DFT results

Within DFT-PBEsol, ordered Ge0.125Si0.875 (space group No. 146) is found to have a cell volume (hexagonal axes, 24 atoms) of 439.2 Å³ and a volume per atom of 18.30 Å³.
SrSm2Zr4F24 (space group No. 123) was studied in PBE0, where its cell volume (Z = 1) equals 664.3 Å³.
Nb6MoPt (space group No. 200) was studied in PET-OMat-S (machine-learned potential), where its cell volume (8 atoms) equals 142.2 Å³.
Within DFT-r2SCAN, Mg2TaN3 (space group No. 12) is found to have a cell volume of 249.4 Å³ and a number of atoms in the cell of 24.
KVBr6 (space group No. 216) was studied in DFT-HSE06, where its cell volume equals 1139 Å³ and its number of atoms in the cell equals 32.
Ti6CuAl2 (space group No. 189) was studied in BEEF-vdW, where its cell volume (9 atoms) equals 148.6 Å³ and its volume per atom equals 16.51 Å³.
Within SevenNet-0 (machine-learned potential), ErMg2La (space group No. 225) is found to have a cell volume of 460.0 Å³, a number of formula units Z of 4 and a volume per atom of 28.75 Å³.
Within SevenNet-0 (machine-learned potential), Cd2Zn3O5 (space group R3m) is found to have a cell volume (hexagonal axes) of 424.5 Å³ and a number of formula units Z of 3.
Ba2Nb3O9 (space group No. 164) was studied in DFT-r2SCAN, where its cell volume (Z = 1) equals 196.7 Å³ and its volume per atom equals 14.05 Å³.
Within DFT-r2SCAN, TiH (space group No. 166) is found to have a cell volume (hexagonal axes, 12 atoms) of 119.5 Å³.
Within DFT-r2SCAN, NbW8 (space group No. 139) is found to have a cell volume (Z = 2) of 290.0 Å³.
Nb5GaB2 (space group No. 140) was studied in DFT-r2SCAN, where its cell volume equals 464.3 Å³ and its number of atoms in the cell equals 32.
BiTeBr (space group No. 11) was studied in vdW-DF3-opt2, where its cell volume equals 213.7 Å³ and its number of atoms in the cell equals 6.
Within DFT-r2SCAN, Rb2FeF5 (space group P4/mmm) is found to have a cell volume (8 atoms) of 151.2 Å³.
Ho2CuGe4O12 (space group No. 2) was studied in DFT-r2SCAN, where its cell volume equals 248.5 Å³, its number of atoms in the cell equals 19 and its volume per atom equals 13.08 Å³.
Within r2SCAN+rVV10, KNbCl6 (space group No. 149) is found to have a cell volume of 264.1 Å³, a number of formula units Z of 1 and a volume per atom of 33.01 Å³.